{"compound": "IOCl", "space_group": "P21/c", "method": "r²SCAN+rVV10", "formation energy [eV per atom]": -0.22}
{"compound": "Tl2Pb2O3", "space_group": "I213", "method": "r²SCAN", "formation energy [eV per atom]": -0.95}
{"compound": "Sr2InSn", "space_group": "Fm-3m", "method": "HSE", "remark": "doubtful: it includes the strain energy of another functional's geometry", "formation energy [eV per atom]": -0.52}
{"compound": "ScBiAs2O8", "space_group": "Pnc2", "method": "r²SCAN", "formation energy [eV per atom]": -1.88}
{"compound": "Ca2BiPO6", "space_group": "Cmc21", "method": "r²SCAN+D4", "remark": "doubtful: it includes the strain energy of another functional's geometry", "formation energy [eV per atom]": -2.79}
{"compound": "SrTcF6", "space_group": "R-3m", "method": "r²SCAN", "formation energy [eV per atom]": -3.17}
{"compound": "NiMnTe3", "space_group": "R-3", "method": "r²SCAN", "formation energy [eV per atom]": -0.25}
{"compound": "La2NiPdMn2Ge4", "space_group": "C222", "method": "LDA", "remark": "doubtful: it includes the strain energy of another functional's geometry", "formation energy [eV per atom]": -0.58}
{"compound": "CuCo2IO6", "space_group": "R3", "method": "GGA-PBEsol", "formation energy [eV per atom]": -0.60}
{"compound": "Te2Se", "space_group": "P63mc", "system": "started as P63mc", "method": "LDA", "formation energy [eV per atom]": 0.01}
{"compound": "TlAsO2", "space_group": "Pbcm", "method": "r²SCAN+rVV10", "formation energy [eV per atom]": -1.15}
{"compound": "CsSr2SbO", "space_group": "P4/mmm", "method": "MACE-MPA-0 (machine-learned potential)", "formation energy [eV per atom]": -1.36}
{"compound": "Cs4NaPbNS3", "space_group": "P-1", "method": "r²SCAN", "formation energy [eV per atom]": -0.97}
{"compound": "YSc2Au3Sb4", "space_group": "I-42d", "method": "r²SCAN+rVV10", "formation energy [eV per atom]": -0.76}
{"compound": "BaBeSiO4", "space_group": "P63", "method": "r²SCAN+rVV10", "formation energy [eV per atom]": -3.24}
{"compound": "Ca2Ag3InSn4", "space_group": "P-4m2", "method": "r²SCAN", "formation energy [eV per atom]": -0.31}
{"compound": "C8H20Br2CoO6", "space_group": "P-1", "method": "r²SCAN+rVV10", "formation energy [eV per atom]": -0.49}
{"compound": "La2Ru2In", "space_group": "Immm", "method": "r²SCAN", "formation energy [eV per atom]": -0.33}
{"compound": "Tutton salt Cs2Cu(SO4)2·6H2O", "method": "r²SCAN", "formation energy [eV per atom]": -1.32}
{"compound": "BaLa2Mg2In2", "space_group": "R-3m", "method": "r²SCAN", "formation energy [eV per atom]": -0.39}
{"compound": "BaSrPb2Sb2O", "space_group": "Imm2", "method": "HSE", "formation energy [eV per atom]": -1.01}
{"compound": "LiSc2NbO6", "space_group": "R3", "method": "LDA", "formation energy [eV per atom]": -3.46}
{"compound": "Rb4CaNp3O12", "space_group": "Im-3m", "method": "r²SCAN", "formation energy [eV per atom]": -2.90}
{"compound": "RbYbHfF7", "space_group": "Cmcm", "method": "r²SCAN", "formation energy [eV per atom]": -3.91}